Q: What does r²SCANh give for Cd3Mg2STe4 (R3m)?
A: The cell volume (hexagonal axes) is 968.4 Å³ and the number of formula units Z is 3.

Task: estimate the revPBE+D3 result for CsYHgSe3 (Cmcm, no. 63).
Answer: cell volume (24 atoms) 735.6 Å³ and volume per atom 30.65 Å³

Q: What does r2SCAN give for Sr4Cu3Ga (Pmm2, no. 25)?
A: The cell volume (8 atoms) is 231.9 Å³ and the volume per atom is 28.99 Å³.

Q: What does N12 give for Cu2SnSiO6 (Pmm2, no. 25) (remark: not the ground state)?
A: The cell volume is 126.0 Å³ and the number of formula units Z is 1.

Q: What does r2SCAN give for HfZrC2 (P4/mmm, no. 123)?
A: The cell volume is 51.12 Å³, the number of atoms in the cell is 4 and the volume per atom is 12.78 Å³.

Q: What does r2SCAN give for Y9Hf10N20 (P-3m1, no. 164)?
A: The cell volume (39 atoms) is 515.2 Å³.

Q: What does PBEsol give for TiPdZnIn (F-43m, no. 216)?
A: The cell volume (Z = 4) is 257.1 Å³.

Q: What does PET-MAD-S 1.6 (machine-learned potential) give for Si3C2Ge (Cm, no. 8)?
A: The cell volume is 316.3 Å³ and the number of formula units Z is 4.

Task: estimate the r2SCAN result for NbW4Mo5 (P4/mmm, no. 123).
Answer: cell volume 159.8 Å³ and number of atoms in the cell 10

Task: estimate the r2SCAN result for Y6NiCu2 (Immm, no. 71).
Answer: cell volume (Z = 4) 887.0 Å³ and volume per atom 24.64 Å³

Q: What does PBEsol give for 211 MAX phase V2AlC?
A: The cell volume (Z = 2) is 93.51 Å³.

Q: What does MACE-MPA-0 (machine-learned potential) give for GaInO3 (R3c, no. 161)?
A: The cell volume (hexagonal axes, Z = 6) is 342.9 Å³ and the volume per atom is 11.43 Å³.

Q: What does r2SCAN give for FePd2Ag (R3m, no. 160)?
A: The cell volume (hexagonal axes, Z = 3) is 179.4 Å³.

Task: estimate the r2SCAN result for half-Heusler VFeSb.
Answer: cell volume (Z = 4) 200.9 Å³

Task: estimate the r2SCAN result for Rb2CdSnTe4 (I-42m, no. 121).
Answer: cell volume 598.4 Å³, number of atoms in the cell 16 and volume per atom 37.40 Å³

Task: estimate the SOGGA result for CsIO3 (Pmn21, no. 31).
Answer: cell volume (Z = 2) 193.2 Å³

Q: What does PET-OMAD-S+D3(BJ) (machine-learned potential) give for Na2CaV4O12 (P4/nbm)?
A: The cell volume is 511.0 Å³ and the number of atoms in the cell is 38.

Q: What does r²SCAN+rVV10 give for KZnP (P-6m2)?
A: The cell volume is 71.52 Å³ and the number of atoms in the cell is 3.

Q: What does r²SCAN+D3 give for CuAlTe2 (I-42d, no. 122)?
A: The cell volume (16 atoms) is 430.7 Å³.

Task: estimate the rVV10 result for 1T-HfS2 (P-3m1, no. 164).
Answer: cell volume (Z = 1) 68.16 Å³

Q: What does Stillinger-Weber (force field) give for HgZn3STe3 (R3m, no. 160)?
A: The cell volume (hexagonal axes) is 650.4 Å³, the number of formula units Z is 3 and the volume per atom is 27.10 Å³.

Q: What does PBE give for CuPt-ordered InGaSb2?
A: The cell volume (hexagonal axes) is 405.0 Å³ and the number of formula units Z is 3.

Q: What does r2SCAN give for WAlO4 (C2/m, no. 12)?
A: The cell volume (48 atoms) is 485.6 Å³.

Q: What does r2SCAN give for CaLaPd2As2 (P-3m1, no. 164)?
A: The cell volume is 131.2 Å³ and the number of formula units Z is 1.

Task: estimate the r²SCAN+U result for BaLa2MnO6 (Immm, no. 71).
Answer: cell volume (Z = 4) 618.8 Å³ and volume per atom 15.47 Å³

Task: estimate the PBEsol result for NaIF (I4/mmm, no. 139).
Answer: cell volume (Z = 4) 282.7 Å³

Q: What does r2SCAN give for Hf6CoSb2 (P-62m)?
A: The cell volume (Z = 1) is 183.6 Å³.

Task: estimate the MACE-MPA-0 (machine-learned potential) result for Co2Ni (P-3m1, no. 164).
Answer: cell volume 32.83 Å³, number of formula units Z 1 and volume per atom 10.94 Å³

Task: estimate the r²SCAN+rVV10 result for rock-salt SrTe (Fm-3m, no. 225).
Answer: cell volume 297.9 Å³ and number of formula units Z 4

Q: What does PBEsol give for CuClI (P-1, no. 2)?
A: The cell volume (6 atoms) is 153.8 Å³.

Task: estimate the r2SCAN result for YbPb (P4/mmm).
Answer: cell volume (Z = 1) 56.62 Å³ and volume per atom 28.31 Å³

Q: What does PET-MAD-S 1.6 (machine-learned potential) give for CuGaSSe (I212121, no. 24)?
A: The cell volume (Z = 4) is 322.8 Å³.